Calculated properties

Crystal  Symmetry  Method  Mean Bader charge on strontium atoms [e]  Mean Bader charge on nickel atoms [e]  Mean Bader charge on copper atoms [e]
hexagonal SrNiCu  P-6m2  DFT (r2SCAN)  1.33  -0.70  -0.63